Simulation summary

Crystal & Symmetry & Case & Functional & Thermopower S with 1e+18 carriers/cm³ at 300 K [μV K⁻¹] & Thermopower S with 1e+19 carriers/cm³ at 300 K [μV K⁻¹] & Thermopower S with 1e+20 carriers/cm³ at 300 K [μV K⁻¹] & Thermopower S with 1e+21 carriers/cm³ at 300 K [μV K⁻¹] \\
\hline
orthorhombic HfO2 & Pbca, No. 61 & holes & HSE06 + spin-orbit coupling & 695 & 497 & 299 & 104 \\